Simulation summary

Calculations on dicesium tetrabromocuprate (Cs2CuBr4) (space group Pnma) with r²SCAN+rVV10 and HSE06 yield an optical permittivity ε_opt of 3.21, an ionic dielectric constant of 3.51, an index of refraction of 1.79, a birefringence Δn of 0.102, a reflectivity below the band gap of 0.081 and an electronic polarizability α_e of 25.6 Å³ per formula unit. With r2SCAN, we obtain for MnPd8 (space group I4/mmm) (spins alternating (101) planes) a cell volume per atom of 15 Å^3/atom. Calculations on YSc2 (space group R-3m) with r2SCAN yield a plasma frequency of 2.45 eV, a r.m.s. Fermi speed of 2.80 ×10⁵ m/s, a λ × ρ_0 of 23.3 ×10⁻¹⁶ Ω m², a lowest plasma frequency ω_p of 1.37 eV, a plasma frequency along the direction where it is highest of 2.84 eV and a ρ_0λ along the best axis of 17.4 ×10⁻¹⁶ Ω m². Calculations on Ta migration by the interstitial mechanism in Si (diamond-cubic, charge 0, unpaired electrons: 1) with RPA+ on r²SCAN's orbitals (remark: If the spin changes on the way, to 3 unpaired electrons, the barrier in r2SCAN could be as low as 2.43 eV; If the spin changes on the way, to 3 unpaired electrons, the barrier in HSE06 could be as low as 2.36 eV; r2SCAN's gap at that k-point is only 0.42 eV in one structure, and the RPA is unsure at small gaps; r2SCAN's own value at that k-point differs by 0.48 eV from that with the cell's usual sampling, so the defect's levels disperse or its state differs) yield a 3D migration barrier of 2.68 eV. Calculations on MgGaAs (space group C2) with r2SCAN yield an elastic stiffness constant C11 of 85.1 GPa, an elastic stiffness constant C12 of 40.2 GPa, an elastic stiffness constant C13 of 36.0 GPa, an elastic stiffness constant C22 of 117 GPa, an elastic stiffness constant C23 of 21.5 GPa and an elastic stiffness constant C33 of 95.4 GPa. With r2SCAN, we obtain for MnRh5Zn4 (space group P4/mmm) an elastic shear modulus of 81.7 GPa, an E-modulus of 215 GPa, a Poisson's coefficient ν of 0.31, a ρ of 10.3 g/cm^3, a bulk modulus B of 191 GPa and an A_U of 0.91. With PET-OMAD-S (machine-learned potential), we obtain for Mg3RhCu2 (space group P4/mmm) a wavenumber of the lowest-lying optical phonon at the Brillouin zone centre (negative if imaginary) of 106.7 cm-1. With PBEsol, we obtain for the (131) facet of Y2Sc4SiS5 (space group C2/m) a specific surface energy of 0.7 J m-2. Calculations on Nb5Se4 (space group I4/m) with r2SCAN yield a plasma frequency of 3.01 eV, a r.m.s. Fermi speed of 3.46 ×10⁵ m/s, a λ × ρ_0 of 21.8 ×10⁻¹⁶ Ω m², a lowest plasma frequency ω_p of 2.65 eV, a plasma frequency along the direction where it is highest of 3.62 eV and a ρ_0λ along the best axis of 15.1 ×10⁻¹⁶ Ω m². With r2SCAN, we obtain for FeNiAl2 (space group P4/mmm) a Re(ε) at 633 nm of -1.1 and an imaginary permittivity ε″ at 633 nm of 19. With r2SCAN, we obtain for AgBiOS (space group P4/nmm) a ∂E_g/∂p of 17.0 meV/GPa, a calculated volume deformation potential of the band gap a_V of -1.44 eV, a calculated dE_g^dir/d ln V of -3.71 eV and a bulk modulus B of 84.6 GPa. Calculations on Y6As3P2Se (space group C2/m) with r2SCAN yield a partial DOS of Y 4d states at E_F per eV and Y atom of 0.26, a partial DOS of As 4s states at E_F per eV and As atom of 0.001, a partial DOS of As 4p states at E_F per eV and As atom of 0.054, a partial DOS of P 3p states at E_F per eV and P atom of 0.049 and a partial DOS of Se 4p states at E_F per eV and Se atom of 0.039. With r2SCAN, we obtain for V3CoIr2 (space group C2/m) an Ir–neighbour distance averaged over the 12 closest atoms of 2.648 Å and a Co–neighbour distance averaged over the 12 closest atoms of 2.620 Å. With r2SCAN, we obtain for Fe4Co3 (space group I4/mmm) a Re(ε) at 633 nm of -2.1 and an imaginary permittivity ε″ at 633 nm of 17. Calculations on LiEuF3 (space group Pm-3m) with HSE06 yield a calculated band gap E_g of 3.5 eV. With r²SCAN shifted to the HSE06 gap, we obtain for Y3ScO6 (space group Cmc21) a refractive index for 589 nm light polarised parallel to the a-axis of 1.97, an index of refraction for b-polarized light (589 nm) of 1.96 and a refractive index n in the crystallographic c direction at λ = 589 nm of 2.01. Calculations on HfZr2Pd4P4 (space group Pm) with r2SCAN yield a plasma frequency of 1.17 eV, a r.m.s. Fermi speed of 2.89 ×10⁵ m/s, a λ × ρ_0 of 113 ×10⁻¹⁶ Ω m², a lowest plasma frequency ω_p of 0.95 eV, a plasma frequency along the direction where it is highest of 1.37 eV and a ρ_0λ along the best axis of 94.6 ×10⁻¹⁶ Ω m². With r²SCAN+rVV10 shifted to the HSE06 gap, we obtain for Cs2HgTe (space group Fm-3m) an absorption coefficient at 589 nm from direct transitions of 0.00 per μm and an ideal solar conversion efficiency of a 0.5 micron thick PV cell without phonon-assisted absorption of 8.2 %. Calculations on Ta4Pd5Pt (space group Cmmm) with PBEsol yield a wavenumber of the lowest-lying optical phonon at the Brillouin zone centre (negative if imaginary) of 81.15 cm-1. With r2SCAN, we obtain for B2 RhAl (space group Pm-3m) (-1% uniaxial strain along [110]) (remark: without LO-TO splitting) a highest-frequency Γ mode without LO–TO splitting of 301 cm-1. Calculations on In on Ga's site in amorphous InGaZnO4 (mean over sites) with r2SCAN (remark: the same calculation in HSE06 failed its lab check; a learned potential made the glass; only 1 of 6 sites gave a value) yield a (0/2-) CTL above the VBM of 2.90 eV. With r2SCAN, we obtain for Sr10N5Br4Cl (space group R-3m) an in-plane electron effective mass m*_ab of 0.56 m₀ and a conduction-band effective mass along c of 0.90 m₀. Calculations on Fe4CoSiB2 (space group I4/mcm) with r2SCAN yield an average Fe Bader charge of 0.34 e, an average Co Bader charge of 0.10 e, an average Si Bader charge of -0.27 e and an average B Bader charge of -0.60 e. With r2SCAN, we obtain for Na2HoWO4(PO4) (space group Ibca) an electron effective mass of 3.80 m₀. With r2SCAN, we obtain for Ag2PbSiS4 (space group I222) an electron effective mass of 0.56 m₀. Calculations on gold (Au) with r²SCAN+D4 yield an effective isotropic shear modulus μ of 20.4 GPa, an isotropic modulus of elasticity E of 58.9 GPa, an aggregate Poisson's ratio of 0.440, an elastic tensor component C11 of 178 GPa, an elastic tensor component C12 of 154 GPa and an elastic tensor component C13 of 154 GPa. In the lab, it shows a shear modulus of 27 GPa (polycrystal, pure, annealed), a Young's modulus of 79 GPa (annealed), a Poisson's ratio of 0.42 (fcc, as drawn), a C11 of 192.44 GPa (single crystal, 296.5 K) and a C12 of 157 GPa (single crystal, 298 K, adiabatic). Calculations on Al2MoO6 (space group P42/mnm) with HSE06, of the electrons alone, at long wavelengths yield a birefringence Δn of 0.124 and an index of refraction of 2.177. With PBEsol+DMFT, we obtain for MnRuIr4 (space group P2/m) a largest long-lived d-shell local moment in the paramagnetic state of 1.863 Bohr magnetons, an instantaneous d-shell moment (maximum over sites) of 2.679 Bohr magnetons and a quasiparticle mass renormalization of 2.225. With MACE-MPA-0 (machine-learned potential), we obtain for Ta6FeC3S6 (space group C2/m) a wavenumber of the lowest-lying optical phonon at the Brillouin zone centre (negative if imaginary) of 96.54 cm-1. With r2SCAN, we obtain for Ti3GaC (space group Pm-3m) a shortest Ti–C bond length of 2.07 Å and a shortest Ti–Ga bond length of 2.93 Å. With r2SCAN, we obtain for MgNi6As4 (space group P-6m2) a shortest Ni–As bond length of 2.29 Å and a shortest Mg–As bond length of 2.81 Å. Calculations on LaMnRu (space group Imma) with r2SCAN yield a ΔE_f of -0.2 eV/atom.